Computed values

r2SCAN gives tetragonal InSbTe2 (space group P4/mmm, tetragonal) a conventional cell volume (Z = 1) of 123.8 Å³ and a volume per atom of 30.95 Å³. r2SCAN+rVV10 gives InAlSe2 (space group C2/c) a conventional cell volume of 418.4 Å³ and a number of formula units Z of 4. r2SCAN predicts that Cs2YReN4 (space group P21/m) has a conventional cell volume of 342.4 Å³ and a number of formula units Z of 2. r2SCAN+U gives monoclinic Li4Co5O10 (space group C2/m, monoclinic) a conventional cell volume of 321.5 Å³ and a number of atoms in the cell of 38. LDA gives vacancy-ordered double perovskite Cs2SnCl6 (space group Fm-3m) a conventional cell volume (Z = 4) of 1007 Å³. WC gives trigonal Co2Ge2Si (space group P-3m1, trigonal) a conventional cell volume (Z = 1) of 64.94 Å³ and a volume per atom of 12.99 Å³. PBE predicts that monoclinic Nb3Se5Cl7 (space group P21/m, monoclinic) (remark: it relaxed far from the starting structure) has a conventional cell volume (Z = 2) of 951.6 Å³. r2SCAN predicts that monoclinic Ti8P9 (space group C2/m, monoclinic) has a conventional cell volume (34 atoms) of 557.3 Å³ and a volume per atom of 16.39 Å³. PBEsol predicts that Al3InTe4 (space group Pm-3m) has a conventional cell volume (8 atoms) of 204.5 Å³. r2SCAN+rVV10 gives K3NaNi2As4 (space group Pmmn) a conventional cell volume of 480.8 Å³ and a number of formula units Z of 2. GFN1-xTB (tight binding) gives trigonal Ga5In3P8 (space group P3m1, trigonal) a conventional cell volume of 378.0 Å³ and a number of formula units Z of 1. SevenNet-0+D3(BJ) (machine-learned potential) predicts that B3 magnesium selenide has a conventional cell volume (Z = 4) of 207.4 Å³. PBEsol gives tetragonal NbV4Si3 (space group I4/mcm, tetragonal) a conventional cell volume of 427.9 Å³, a number of atoms in the cell of 32 and a volume per atom of 13.37 Å³. MACE-MPA-0 (machine-learned potential) gives trigonal Zr3NbMg2C2 (space group P3m1, trigonal) a conventional cell volume of 145.5 Å³ and a number of atoms in the cell of 8. HSE06 gives orthorhombic Ca3SiO (space group Imma, orthorhombic) a conventional cell volume (20 atoms) of 418.2 Å³ and a volume per atom of 20.91 Å³. PBEsol gives rhombohedral Ga2NAs (space group R3m, rhombohedral) a conventional cell volume (hexagonal axes, 12 atoms) of 200.3 Å³.